DFT results

Formula & Space group & Theory & Remark & Result \\
\hline
InAlAsP & P-4m2 & PET-MAD-S 1.6 (machine-learned potential) & - & unit cell volume 194.0 Å³; number of formula units Z 2 \\
Fr4Au4Se3S & Imm2 & r²SCAN+rVV10 & - & conventional cell volume 862.8 Å³; number of atoms in the cell 24; volume per atom 35.95 Å³ \\
fct PtFe & - & PET-OMat-S (machine-learned potential) & - & unit cell volume (Z = 1) 28.59 Å³ \\
HfTiSn2Se8 & P-1 & rVV10 & - & unit cell volume (12 atoms) 315.0 Å³ \\
HfBi3 & Cmcm & HSE06 & - & cell volume V 443.2 Å³; number of formula units Z 4 \\
La3Ga4Ge2 & C2/m & r2SCAN & - & volume of the unit cell (Z = 2) 423.9 Å³; volume per atom 23.55 Å³ \\
K3RbAg2Bi2 & Pm & r²SCAN+D3(BJ)-ATM & - & unit cell volume 286.2 Å³; number of formula units Z 1 \\
Na2SrV4O12 & P4/nbm & PET-OMAD-S+D3(BJ) (machine-learned potential) & - & unit-cell volume 532.7 Å³; number of formula units Z 2 \\
CdTa2O6 & C2/m & PBEsol & - & conventional cell volume 238.6 Å³; number of atoms in the cell 18; volume per atom 13.26 Å³ \\
WAl2As4 & P1 & r²SCAN+rVV10 & - & cell volume V 1440 Å³; number of formula units Z 10 \\
Y2AlGe3 & Pnma & r2SCAN & - & conventional cell volume 506.6 Å³; number of formula units Z 4 \\
K2CdGeO4 & I-4 & vdW-DF-C09 & - & unit-cell volume (Z = 2) 260.1 Å³; volume per atom 16.26 Å³ \\
Ag2CdSiTe4 & I-42m & r2SCAN & - & volume of the unit cell 504.5 Å³; number of formula units Z 2; volume per atom 31.53 Å³ \\
Cs2AgRuCl6 & P-3m1 & r²SCAN+rVV10 & - & unit-cell volume (10 atoms) 273.5 Å³ \\
Mo2Ag2NiAl3 & P4mm & HSE06 & - & cell volume V 120.6 Å³; number of atoms in the cell 8 \\
Au2InAlS2Se2 & C2 & r2SCAN & - & unit cell volume (16 atoms) 398.9 Å³; volume per atom 24.93 Å³ \\
Ta2O5 & C2/m & PBEsol & doubtful: two programs disagree under PBEsol & cell volume V 250.9 Å³; number of atoms in the cell 14 \\
Gd3LuTi4O14 & C2 & r2SCAN & - & unit cell volume (Z = 2) 524.0 Å³ \\
MgZn2O3 & P3m1 & rigid-ion Morse (force field) & - & unit cell volume 70.82 Å³; number of atoms in the cell 6 \\
Ta5V2 & R-3m & PET-OMAD-S (machine-learned potential) & - & conventional cell volume (hexagonal axes, 21 atoms) 343.9 Å³ \\
CdCl2-type CdBr2 & - & PBE+D3 & - & unit cell volume (hexagonal axes) 266.0 Å³; number of atoms in the cell 9 \\
ScBa2TaO6 & Pmm2 & MACE-MPA-0 (machine-learned potential) & - & cell volume 145.4 Å³; number of atoms in the cell 10 \\
Cs2PbClI4Br & I4mm & PBEsol & - & cell volume 727.5 Å³; number of formula units Z 2 \\
Ti2VAl2 & Amm2 & PET-OMAD-S (machine-learned potential) & - & volume of the conventional unit cell 150.9 Å³; number of atoms in the cell 10; volume per atom 15.09 Å³ \\